Simulation summary

Task: estimate the r²SCAN+rVV10 result for Fr4O5At (space group I4).
Answer: volume of the conventional unit cell 509.0 Å³, number of atoms in the cell 20 and volume per atom 25.45 Å³

Q: What does PET-OMAD-S (machine-learned potential) give for Al4BP5 (space group R3m)?
A: The unit cell volume (hexagonal axes) is 559.8 Å³ and the number of atoms in the cell is 30.

Q: What does GGA-PBEsol give for CsCl-type cobalt monosilicide?
A: The volume of the unit cell (2 atoms) is 20.88 Å³.

Q: What does PET-OMat-S (machine-learned potential) give for PtNi2Co8 (space group C2/m)?
A: The conventional cell volume (22 atoms) is 249.3 Å³.

Q: What does r2SCAN meta-GGA give for ScTiAg (space group P4/nmm)?
A: The unit cell volume (6 atoms) is 116.0 Å³.

Q: What does MACE-MPA-0 (machine-learned potential) give for Al5Ni4 (space group P-1)?
A: The unit cell volume (Z = 1) is 113.0 Å³.

Task: estimate the r2SCAN meta-GGA result for RhKCs2Cl6 (space group Fm-3m).
Answer: conventional cell volume (40 atoms) 1203 Å³

Task: estimate the GGA-PBEsol result for Al2ReO3C3N3 (space group R3).
Answer: unit-cell volume (hexagonal axes) 428.4 Å³ and number of formula units Z 3

Task: estimate the r2SCAN meta-GGA result for Na14Mn2O9 (space group P-3).
Answer: volume of the unit cell (Z = 1) 351.0 Å³

Task: estimate the HSE06 hybrid DFT result for NiCuV (space group P-6m2).
Answer: unit cell volume (3 atoms) 34.99 Å³

Q: What does r2SCAN meta-GGA give for Zn3HgSSe3 (space group Cm)?
A: The conventional cell volume is 374.3 Å³, the number of formula units Z is 2 and the volume per atom is 23.40 Å³.

Task: estimate the r2SCAN meta-GGA result for GdRh3B (space group Pm-3m).
Answer: conventional cell volume (Z = 1) 73.70 Å³

Q: What does GGA-PBEsol give for Hf4InAlN2 (space group Amm2)?
A: The unit cell volume is 253.7 Å³ and the number of formula units Z is 2.

Q: What does PET-OMat-S (machine-learned potential) give for In3Sn (space group I4/mmm)?
A: The volume of the unit cell is 221.2 Å³ and the number of formula units Z is 2.

Q: What does r2SCAN meta-GGA give for Nb2O5 (niobium pentoxide) (space group Pmmn)?
A: The unit cell volume (Z = 2) is 196.2 Å³.

Task: estimate the GFN1-xTB (tight binding) result for Ga4SbAs3 (space group P-43m).
Answer: volume of the unit cell 202.6 Å³ and number of atoms in the cell 8

Q: What does MS2 give for c-boron arsenide?
A: The volume of the unit cell (8 atoms) is 108.9 Å³.

Task: estimate the PET-OMat-S+D3(BJ) (machine-learned potential) result for rhombohedral yttrium oxyfluoride (space group R-3m).
Answer: volume of the unit cell (hexagonal axes, Z = 6) 236.4 Å³

Task: estimate the GGA-PBEsol result for PbMg3Se4 (space group Pm-3m).
Answer: cell volume 182.8 Å³ and number of formula units Z 1

Q: What does LAK give for cubic gallium phosphide?
A: The cell volume is 167.8 Å³, the number of atoms in the cell is 8 and the volume per atom is 20.98 Å³.

Q: What does GGA-PBE give for CrMnRbF6 (space group P4_2/mmc)?
A: The unit cell volume is 273.8 Å³, the number of atoms in the cell is 18 and the volume per atom is 15.21 Å³.

Task: estimate the r2SCAN meta-GGA result for cubic VSrO3 (space group Pm-3m).
Answer: unit-cell volume (5 atoms) 56.65 Å³

Q: What does r²SCAN+rVV10 give for TiHfCSb (space group P6_3mc)?
A: The volume of the unit cell (8 atoms) is 128.3 Å³.

Task: estimate the GGA-PBEsol result for BAl3As4 (space group Amm2).
Answer: unit cell volume (Z = 2) 328.1 Å³